Computed values

formula  space group  case  method  result  lab value
NiCuAl  I4mm  -  PBEsol  elastic constant C44 117.8 GPa; Drude plasma energy (mean over directions) 6.873 eV; Drude plasma energy (in the basal plane) 6.859 eV; Drude plasma energy (along c) 6.902 eV; resistivity times mean free path, ρλ (mean over directions) 7.361 10⁻¹⁶ Ω m²; resistivity times mean free path, ρλ (in the basal plane) 7.176 10⁻¹⁶ Ω m²  -
zinc blende GaP  -  1 GPa  PBEsol  elastic constant C44 68.26 GPa; Poisson's ratio (Hill average) 0.251; longitudinal speed of sound in a polycrystal 6.180 km/s; transverse speed of sound in a polycrystal 3.566 km/s; elastic Debye temperature 435.1 K  GaP (F-43m) at ambient pressure: C44 71.6 GPa (293 K), Poisson's ratio 0.31 (single crystal), longitudinal speed of sound 6.3 km/s, transverse speed of sound 3.75 km/s, Debye temperature 446 K (300 K)